DFT results

Task: estimate the r2SCAN meta-GGA result for As₂BaO₈Pt [C2/m, monoclinic].
Answer: elastic shear modulus 34 GPa and E-modulus 87 GPa

Task: estimate the r2SCAN meta-GGA result for AsCaO₆Rh [P3̄1c, trigonal].
Answer: elastic shear modulus 55.2 GPa, E-modulus 144 GPa, Poisson ratio 0.30, ρ 4.78 g/cm3, K 110 GPa and universal anisotropy index A^U 1.1

Task: estimate the r2SCAN meta-GGA result for O₃SeSr [P2₁/m, monoclinic].
Answer: elastic shear modulus 29.5 GPa, E-modulus 75.7 GPa, Poisson ratio 0.28, ρ 4.65 g/cm3, K 55.1 GPa and universal anisotropy index A^U 1.4

Task: estimate the r2SCAN meta-GGA result for Ge₄IrPt₃ [Pm, monoclinic].
Answer: elastic shear modulus 70.3 GPa, E-modulus 186 GPa, Poisson ratio 0.32, ρ 13.8 g/cm3, K 172 GPa and universal anisotropy index A^U 0.25